{"formula": "CdZn4Te5", "sg": "P3m1", "case": "+1% biaxial strain in the (0001) plane", "xc": "DFT-r2SCAN", "lowest Γ-point phonon frequency excluding acoustic modes (imaginary reported as negative) [cm-1]": 15.66, "⟨ε∞⟩": 7.645, "direction-averaged n(0)": 2.765}
{"formula": "α-NaFeO2-type SrHfN2", "sg": "R-3m", "xc": "DFT-PBEsol", "lowest Γ-point phonon frequency excluding acoustic modes (imaginary reported as negative) [cm-1]": 101.9}
{"formula": "BCu₂GaTe₄", "sg": "I4̄", "xc": "DFT-r2SCAN", "lowest Γ-point phonon frequency excluding acoustic modes (imaginary reported as negative) [cm-1]": 63.18}
{"formula": "ScInAuAl", "sg": "Pmmm", "case": "on the lattice of ScInGaAl", "xc": "DFT-r2SCAN", "lowest Γ-point phonon frequency excluding acoustic modes (imaginary reported as negative) [cm-1]": 57.52}